Calculated properties

r2SCAN with HSE06 band edges gives a chlorine substitutional on oxygen in Li4 O5 W1 in P-1, No. 2 (2i Wyckoff site with reduced coordinates (0.28, 0.01, 0.25)) (remark: further charges may be stable) an unpaired-electron count n_unp at a net charge of +1 of 0.00, an unpaired-electron count n_unp at a net charge of 0 of 1 and an unpaired-electron count n_unp at a net charge of -1 of 0.00.

r2SCAN+rVV10 with HSE06 band edges predicts that a missing magnesium atom in Cd3 Mg1 Te4 in P-43m, No. 215 (remark: further charges may be stable) has an unpaired-electron count n_unp at a net charge of +2 of 0.00, an unpaired-electron count n_unp at a net charge of -1 of 1 and an unpaired-electron count n_unp at a net charge of -2 of 0.00.

r2SCAN with HSE06 band edges gives O vacancy in Ag2ScInO4 in P-3m1 (site 2d at 1/3 2/3 0.08) (remark: further charges may be stable) an unpaired-electron count n_unp at a net charge of +2 of 0.00, an unpaired-electron count n_unp at a net charge of +1 of 1 and an unpaired-electron count n_unp at a net charge of 0 of 0.00.

r2SCAN+rVV10 with HSE06 band edges predicts that a missing selenium atom in Ca1 Se2 Sr1 in P4/nmm, No. 129 (direct coordinates 0.25 0.25 0.38, Wyckoff symbol 2c) (remark: further charges may be stable) has an unpaired-electron count n_unp at a net charge of +2 of 0.00, an unpaired-electron count n_unp at a net charge of +1 of 1 and an unpaired-electron count n_unp at a net charge of 0 of 0.00.

r2SCAN with HSE06 band edges predicts that a chlorine substitutional on oxygen in C2 Li1 O2 in C2/m, No. 12 (Wyck. 4h, x/a = 0, y/b = 0.26, z/c = 0.5) (remark: further charges may be stable) has an unpaired-electron count n_unp at a net charge of +1 of 0.00 and an unpaired-electron count n_unp at a net charge of 0 of 1.

r2SCAN with HSE06 band edges predicts that a chlorine substitutional on oxygen in F1 O3 Ta1 Zn1 in P-1, No. 2 (2i Wyckoff site with reduced coordinates (0.21, 0.38, 0.9)) has an unpaired-electron count n_unp at a net charge of +1 of 0.00 and an unpaired-electron count n_unp at a net charge of 0 of 1.

r2SCAN with HSE06 band edges predicts that a missing oxygen atom in B2 Ca1 O6 Sr2 in R-3m, No. 166 (remark: further charges may be stable; The perfect crystal gains by a distortion that a defect or a carrier set off in another calculation, so it is probably unstable at 0 K, and these numbers are for the undistorted form) has an unpaired-electron count n_unp at a net charge of +2 of 0.00, an unpaired-electron count n_unp at a net charge of +1 of 1 and an unpaired-electron count n_unp at a net charge of 0 of 0.00.

r2SCAN with HSE06 band edges gives Al on Mg's site in Mg6SeS5 in C2/m (site 8j at 0.24 0.33 0.75) an unpaired-electron count n_unp at a net charge of +1 of 0.00, an unpaired-electron count n_unp at a net charge of 0 of 1 and an unpaired-electron count n_unp at a net charge of -1 of 0.00.

r2SCAN with HSE06 band edges gives Sc on Mg's site in CuMg2AlSe4 in I-42m (remark: further charges may be stable) an unpaired-electron count n_unp at a net charge of +1 of 0.00 and an unpaired-electron count n_unp at a net charge of 0 of 1.

r2SCAN+rVV10 with HSE06 band edges gives a chromium substitutional on molybdenum in α-molybdenum(VI) oxide an unpaired-electron count n_unp at a net charge of +2 of 0.00, an unpaired-electron count n_unp at a net charge of 0 of 0.00 and an unpaired-electron count n_unp at a net charge of -1 of 1.

r2SCAN with HSE06 band edges predicts that a fluorine substitutional on selenium in Ge1 Ir1 Se1 in P2_1, No. 4 (on the 2a site, fractional coordinates 0.34, 0.26, 0.94) has an unpaired-electron count n_unp at a net charge of +1 of 0.00, an unpaired-electron count n_unp at a net charge of 0 of 1 and an unpaired-electron count n_unp at a net charge of -1 of 0.00.

r2SCAN with HSE06 band edges predicts that a copper antisite on the mercury site in wurtz-stannite Cu2HgSiSe4 (remark: further charges may be stable) has an unpaired-electron count n_unp at a net charge of 0 of 1 and an unpaired-electron count n_unp at a net charge of -1 of 0.00.

r2SCAN with HSE06 band edges gives a silicon antisite on the titanium site in titanite (calcium titanium silicate) in C2/c, No. 15 an unpaired-electron count n_unp at a net charge of +3 of 1, an unpaired-electron count n_unp at a net charge of +2 of 0.00, an unpaired-electron count n_unp at a net charge of +1 of 1 and an unpaired-electron count n_unp at a net charge of 0 of 0.00.

r2SCAN with HSE06 band edges gives a chlorine substitutional on oxygen in calcium metavanadate in C2/m, No. 12 (4i Wyckoff site with reduced coordinates (0.09, 0, 0.73)) an unpaired-electron count n_unp at a net charge of +1 of 0.00 and an unpaired-electron count n_unp at a net charge of 0 of 1.

r2SCAN with HSE06 band edges gives a missing silicon atom in wollastonite (calcium metasilicate) in P-1, No. 2 (2i Wyckoff site with reduced coordinates (0.23, 0.55, 0.32)) (remark: further charges may be stable) an unpaired-electron count n_unp at a net charge of +2 of 0.00, an unpaired-electron count n_unp at a net charge of +1 of 1, an unpaired-electron count n_unp at a net charge of 0 of 2, an unpaired-electron count n_unp at a net charge of -1 of 1, an unpaired-electron count n_unp at a net charge of -2 of 0.00 and an unpaired-electron count n_unp at a net charge of -3 of 1.

r2SCAN with HSE06 band edges gives a magnesium antisite on the strontium site in Mg1 N5 O2 P3 Sr1 in P2_1/c, No. 14 an unpaired-electron count n_unp at a net charge of 0 of 0.00 and an unpaired-electron count n_unp at a net charge of -1 of 1.

r2SCAN+rVV10 with HSE06 band edges predicts that a missing yttrium atom in Ag1 Te2 Y1 in P-42_1m, No. 113 has an unpaired-electron count n_unp at a net charge of -2 of 1 and an unpaired-electron count n_unp at a net charge of -3 of 0.00.

r2SCAN with HSE06 band edges predicts that a lanthanum substitutional on aluminum in corundum (aluminum oxide) has an unpaired-electron count n_unp at a net charge of +1 of 1 and an unpaired-electron count n_unp at a net charge of 0 of 0.00.

r2SCAN with HSE06 band edges predicts that a missing phosphorus atom in Al1 P3 Si1 in Pnma, No. 62 (Wyckoff position 8d at (0.11, 0.06, 0.61)) has an unpaired-electron count n_unp at a net charge of +1 of 0.00 and an unpaired-electron count n_unp at a net charge of 0 of 1.

r2SCAN with HSE06 band edges predicts that interstitial H in Ca3VN3 in Cmcm has an unpaired-electron count n_unp at a net charge of +1 of 0.00 and an unpaired-electron count n_unp at a net charge of 0 of 1.

r2SCAN with HSE06 band edges gives interstitial Mg in Mg2Mo3O8 in P63mc (remark: further charges may be stable) an unpaired-electron count n_unp at a net charge of +2 of 0.00 and an unpaired-electron count n_unp at a net charge of +1 of 1.

r2SCAN with HSE06 band edges gives a missing vanadium atom in zircon-type BVO an unpaired-electron count n_unp at a net charge of +3 of 0.00, an unpaired-electron count n_unp at a net charge of +2 of 1, an unpaired-electron count n_unp at a net charge of +1 of 0.00 and an unpaired-electron count n_unp at a net charge of -5 of 0.00.

r2SCAN with HSE06 band edges predicts that an oxygen self-interstitial in calcium scandate in Cmcm, No. 63 has an unpaired-electron count n_unp at a net charge of +2 of 0.00, an unpaired-electron count n_unp at a net charge of +1 of 1, an unpaired-electron count n_unp at a net charge of 0 of 0.00 and an unpaired-electron count n_unp at a net charge of -2 of 0.00.

r2SCAN with HSE06 band edges gives a missing silicon atom in orthorhombic barium disilicide (direct coordinates 0.41 0.25 0.59, Wyckoff symbol 4c) an unpaired-electron count n_unp at a net charge of +2 of 0.00, an unpaired-electron count n_unp at a net charge of +1 of 1 and an unpaired-electron count n_unp at a net charge of 0 of 2.

r2SCAN with HSE06 band edges gives a nitrogen substitutional on oxygen in Ba3 O9 Sc4 in R-3m, No. 166 (Wyck. 18h, x/a = 0.16, y/b = 0.84, z/c = 0.78) an unpaired-electron count n_unp at a net charge of +2 of 1, an unpaired-electron count n_unp at a net charge of +1 of 0.00 and an unpaired-electron count n_unp at a net charge of -1 of 0.00.

r2SCAN with HSE06 band edges predicts that an interstitial hydrogen atom in Li2 Nb1 O6 Ta1 in R3, No. 146 has an unpaired-electron count n_unp at a net charge of +1 of 0.00, an unpaired-electron count n_unp at a net charge of 0 of 1 and an unpaired-electron count n_unp at a net charge of -1 of 0.00.

r2SCAN with HSE06 band edges gives an oxygen substitutional on nitrogen in pyrite-type platinum pernitride an unpaired-electron count n_unp at a net charge of +1 of 0.00, an unpaired-electron count n_unp at a net charge of 0 of 1 and an unpaired-electron count n_unp at a net charge of -1 of 0.00.

r2SCAN+rVV10 with HSE06 band edges predicts that a fluorine substitutional on oxygen in Ag1 K5 O2 S1 in P4/mmm, No. 123 has an unpaired-electron count n_unp at a net charge of +1 of 0.00, an unpaired-electron count n_unp at a net charge of 0 of 1 and an unpaired-electron count n_unp at a net charge of -1 of 0.00.

r2SCAN with HSE06 band edges predicts that a chromium substitutional on tin in Na1 O12 P3 Sn2 in R-3c, No. 167 has an unpaired-electron count n_unp at a net charge of +1 of 1, an unpaired-electron count n_unp at a net charge of 0 of 2 and an unpaired-electron count n_unp at a net charge of -1 of 3.

r2SCAN with HSE06 band edges gives Ni on W's site in WMoO6 in Amm2 an unpaired-electron count n_unp at a net charge of +1 of 1 and an unpaired-electron count n_unp at a net charge of -4 of 2.

r2SCAN with HSE06 band edges predicts that a missing zinc atom in Al1 Cu1 S4 Zn2 in I-42m, No. 121 (remark: further charges may be stable) has an unpaired-electron count n_unp at a net charge of 0 of 2, an unpaired-electron count n_unp at a net charge of -1 of 1 and an unpaired-electron count n_unp at a net charge of -2 of 0.00.

r2SCAN with HSE06 band edges gives a carbon substitutional on oxygen in cadmium arsenate in P2_1/c, No. 14 (crystallographic site 4e, x/a = 0.12, y/b = 0.56, z/c = 0.11) (remark: further charges may be stable) an unpaired-electron count n_unp at a net charge of +4 of 0.00, an unpaired-electron count n_unp at a net charge of +2 of 0.00, an unpaired-electron count n_unp at a net charge of +1 of 1 and an unpaired-electron count n_unp at a net charge of 0 of 0.00.